First-principles data

We ran r²SCAN on GaZnMg6 (I4/mmm) and found that its states at the Fermi level is 0.36 per eV per atom. When ZrLa2S5 (Pnma) is calculated with r²SCAN, the isochoric specific heat at 298 K is 0.347 J/(g K). When monolayer HfS2 stacked on monolayer BiTeCl is calculated with HSE06 with r2SCAN's spin-orbit shift, the calculated upper sheet's gap is 2.01 eV. When double perovskite SFWO is calculated with r2SCAN+U, the calculated least direct gap is 1.65 eV. We ran PET-OMAD-S (machine-learned potential) on AgPtTa6 (Pm-3) and found that its volume is 17.1 Å³/atom. When manganous nitrate (Mn(NO3)2) (Pa-3) is calculated with r2SCAN+U, the electron density of states mass is 11 m_e, the effective density of conduction states at 300 K is 9.7e+20 per cm³, the distance to the next conduction band of its spin is 0.00 eV, the hole mass is 5.2 m_e, the hole density of states mass is 5.7 m_e and the effective density of valence states at 300 K is 3.4e+20 per cm³. We ran r²SCAN on disodium metasilicate (Na2SiO3) (Cmc2_1) and found that its mean electron mass is 0.48 m_e. We ran PBEsol with spin–orbit coupling on MoW3 (Immm) and found that its superconducting temperature at other mu star (0.10) is 0.00 K and its superconducting temperature at other mu star (0.16) is 0.00 K.